First-principles data

When CrFr3H6 [Fm-3m] is calculated with r²SCAN shifted to the HSE06 gap, the optical absorption edge at 10 μm⁻¹ (direct transitions only) is 5.41 eV, the 589 nm absorption coefficient due to k-conserving transitions is 0.00 per μm and the ideal solar cell efficiency η (thickness L = 0.5 μm, direct absorption) is 0.0 %. When CrRbS3V [P2_1/m] is calculated with r²SCAN shifted to the HSE06 gap, the optical absorption edge at 10 μm⁻¹ (direct transitions only) is 1.37 eV, the 589 nm absorption coefficient due to k-conserving transitions is 30 per μm and the ideal solar cell efficiency η (thickness L = 0.5 μm, direct absorption) is 1.4 %. We ran r²SCAN+rVV10 shifted to the HSE06 gap on C15H9BrCl2O [P-1] and found that its optical absorption edge at 10 μm⁻¹ (direct transitions only) is 3.11 eV, its 589 nm absorption coefficient due to k-conserving transitions is 0.00 per μm and its ideal solar cell efficiency η (thickness L = 0.5 μm, direct absorption) is 4.5 %. We ran r²SCAN shifted to the HSE06 gap on rock-salt RbF [Fm-3m] and found that its optical absorption edge at 10 μm⁻¹ (direct transitions only) is 8.75 eV, its 589 nm absorption coefficient due to k-conserving transitions is 0.00 per μm and its ideal solar cell efficiency η (thickness L = 0.5 μm, direct absorption) is 0.0 %.